Crystal  Space group  Theory  Density of states within about 0.2 eV of the Fermi level [states/eV per atom]  Mean Fermi velocity [10⁵ m/s]
CuRuMo<sub>2</sub>  No. 99  r2SCAN+D3(BJ)-ATM  0.936  2.724